DFT results

Task: estimate the GGA-PBE result for TiNbCo$_{6}$ in P4/mmm.
Answer: volume of the conventional unit cell (8 atoms) 94.90 Å³ and volume per atom 11.86 Å³

Q: What does r²SCAN+rVV10 give for Ni$_{3}$CrO$_{4}$(SeO$_{4}$)$_{2}$ in P-1?
A: The volume of the conventional unit cell is 406.1 Å³ and the number of formula units Z is 2.

Q: What does GGA-PBEsol give for CoCu$_{15}$ in P-6m2?
A: The volume of the conventional unit cell (Z = 1) is 180.1 Å³ and the volume per atom is 11.26 Å³.

Task: estimate the r²SCAN result for Sc$_{2}$PtGa$_{3}$ in P3m1.
Answer: volume of the conventional unit cell 107.6 Å³, number of atoms in the cell 6 and volume per atom 17.94 Å³

Q: What does r²SCAN give for ScAgZrSe$_{4}$ in Imma?
A: The volume of the conventional unit cell is 708.8 Å³ and the number of formula units Z is 4.

Q: What does PET-OMAD-S+D3(BJ) (machine-learned potential) give for KAg$_{2}$InCl$_{6}$ in R-3?
A: The volume of the conventional unit cell (hexagonal axes) is 782.9 Å³ and the number of formula units Z is 3.

Q: What does r²SCAN give for Y3Pd20P6 in Fm-3m?
A: The volume of the conventional unit cell (Z = 4) is 1810 Å³ and the volume per atom is 15.60 Å³.

Task: estimate the GGA-PBEsol result for CdSnTe$_{2}$ in P4/mmm.
Answer: volume of the conventional unit cell (4 atoms) 115.7 Å³

Q: What does AM05 give for Mg$_{3}$Zn$_{2}$S$_{2}$Te$_{3}$ in Imm2?
A: The volume of the conventional unit cell is 541.1 Å³ and the number of atoms in the cell is 20.

Q: What does r²SCAN give for MgZn$_{3}$O$_{4}$ in P3m1?
A: The volume of the conventional unit cell (8 atoms) is 94.64 Å³.

Task: estimate the r²SCAN result for Sc$_{3}$InGa$_{2}$N$_{6}$ in Pmmm.
Answer: volume of the conventional unit cell 133.0 Å³, number of formula units Z 1 and volume per atom 11.08 Å³

Q: What does rigid-ion Morse (force field) give for Ba$_{2}$ZnO$_{3}$ in Immm?
A: The volume of the conventional unit cell (12 atoms) is 209.4 Å³.

Task: estimate the r²SCAN result for Sc$_{4}$Ru$_{7}$Ge$_{6}$ in Im-3m.
Answer: volume of the conventional unit cell (34 atoms) 533.1 Å³

Task: estimate the AM05 result for antifluorite Rb$_{2}$S in Fm-3m.
Answer: volume of the conventional unit cell 474.6 Å³ and number of atoms in the cell 12

Task: estimate the PBE+D3(BJ) result for SnI$_{2}$ in P-3m1.
Answer: volume of the conventional unit cell (Z = 1) 120.6 Å³

Task: estimate the PET-OMat-S (machine-learned potential) result for YAlF$_{6}$ in Fm-3m.
Answer: volume of the conventional unit cell 514.9 Å³ and number of atoms in the cell 32

Task: estimate the B3LYP result for AsNbO$_{4}$ in Cmc2$_{1}$.
Answer: volume of the conventional unit cell 325.4 Å³ and number of atoms in the cell 24

Task: estimate the r²SCAN+U result for Sr2CoTcO5 in Pnma.
Answer: volume of the conventional unit cell (Z = 4) 496.1 Å³ and volume per atom 13.78 Å³

Q: What does GGA-PBEsol give for BaCa$_{2}$Sn in Cmcm?
A: The volume of the conventional unit cell is 610.9 Å³ and the number of formula units Z is 4.

Q: What does HSE give for Gd$_{3}$Pd$_{3}$CdSn$_{2}$ in Amm2?
A: The volume of the conventional unit cell (18 atoms) is 399.9 Å³.

Task: estimate the r²SCAN+rVV10 result for Bi$_{4}$Sb$_{3}$Te in Pm.
Answer: volume of the conventional unit cell (8 atoms) 260.4 Å³

Task: estimate the SevenNet-0 (machine-learned potential) result for ZrSnSi$_{2}$O$_{8}$ in I-4.
Answer: volume of the conventional unit cell (Z = 2) 242.9 Å³ and volume per atom 10.12 Å³

Task: estimate the GGA-PBEsol result for Ta$_{3}$TiRu$_{4}$Ni$_{4}$Pt$_{4}$ in Immm.
Answer: volume of the conventional unit cell 439.1 Å³, number of formula units Z 2 and volume per atom 13.72 Å³

Task: estimate the MACE-MPA-0 (machine-learned potential) result for Ca$_{2}$LaYGa$_{4}$Si$_{4}$ in C2/m.
Answer: volume of the conventional unit cell 518.3 Å³ and number of formula units Z 2

Task: estimate the GFN1-xTB (tight binding) result for fcc Ir.
Answer: volume of the conventional unit cell 60.91 Å³ and number of atoms in the cell 4

Q: What does SOGGA11 give for BaAlGaSe4 in Ama2?
A: The volume of the conventional unit cell is 986.7 Å³ and the number of atoms in the cell is 28.

Q: What does r²SCAN give for Sr2CuTaO6 in Fm-3m?
A: The volume of the conventional unit cell (40 atoms) is 488.0 Å³.

Task: estimate the MACE-MPA-0 (machine-learned potential) result for Pb$_{2}$ScNbO$_{6}$ in P4/mmm.
Answer: volume of the conventional unit cell 139.5 Å³, number of atoms in the cell 10 and volume per atom 13.95 Å³

Task: estimate the r²SCAN+U+rVV10 result for Tl2NiI4Br2 in C2/m.
Answer: volume of the conventional unit cell (18 atoms) 601.0 Å³

Q: What does r²SCAN give for YThPt2 in Amm2?
A: The volume of the conventional unit cell is 186.3 Å³, the number of formula units Z is 2 and the volume per atom is 23.29 Å³.

Task: estimate the r²SCAN result for In2GaP2As in Imm2.
Answer: volume of the conventional unit cell 296.5 Å³ and number of formula units Z 2

Task: estimate the PET-OMat-S (machine-learned potential) result for CsInCl2 in C2/c (remark: doubtful: it relaxed to a cell whose proportions differ from the given one's by over 8%).
Answer: volume of the conventional unit cell (16 atoms) 651.0 Å³ and volume per atom 40.69 Å³